Computed values

Calculations on In3PAs2 in Immm with MACE-MPA-0 (machine-learned potential) yield a unit cell volume of 271.0 Å³, a number of atoms in the cell of 12 and a volume per atom of 22.58 Å³.
Calculations on LiVO3 in R3c with HSEsol yield a unit cell volume (hexagonal axes) of 274.5 Å³, a number of atoms in the cell of 30 and a volume per atom of 9.150 Å³.
With optB88-vdW, we obtain for LiZnGe in P63/mmc a unit cell volume of 100.6 Å³, a number of atoms in the cell of 6 and a volume per atom of 16.77 Å³.
With r2SCAN+U+rVV10, we obtain for KFeCl4 in P21/m a unit cell volume of 334.6 Å³ and a number of atoms in the cell of 12.
With PET-OMat-S (machine-learned potential), we obtain for MnO2 in Fd-3m a unit cell volume (48 atoms) of 555.7 Å³.
With PET-OMat-S (machine-learned potential), we obtain for Sr2MnVO6 in P4/mmm a unit cell volume of 120.3 Å³, a number of formula units Z of 1 and a volume per atom of 12.03 Å³.
With r2SCAN+rVV10, we obtain for Ga6SnTe10 in C2 a unit cell volume of 2158 Å³ and a number of atoms in the cell of 68.
With r²SCAN, we obtain for Ca3Pt4Sn4 in I-43m a unit cell volume (Z = 2) of 540.3 Å³.
Calculations on Rh9PdPt2 in P4/mmm with r²SCAN yield a unit cell volume (12 atoms) of 168.8 Å³ and a volume per atom of 14.07 Å³.
With r2SCAN+rVV10, we obtain for V2MoSe6 in P3m1 a unit cell volume (9 atoms) of 185.0 Å³.
Calculations on Cs4PtAu2 in Pnma with r²SCAN yield a unit cell volume of 1178 Å³ and a number of formula units Z of 4.
With r2SCAN+rVV10, we obtain for RbAg5Se3 in P4/nbm a unit cell volume of 400.5 Å³ and a number of atoms in the cell of 18.